Simulation summary

We ran r2SCAN on the (001) surface of Sr11Mg2Si10 (space group C2/m) (ending in half a plane of Sr over Mg) and found that its work function is 3.03 eV.
We ran r2SCAN on Sr$_4$ZnIn$_3$(001) surface (space group P4/mmm) (Sr-terminated, with In beneath) and found that its work function is 2.64 eV.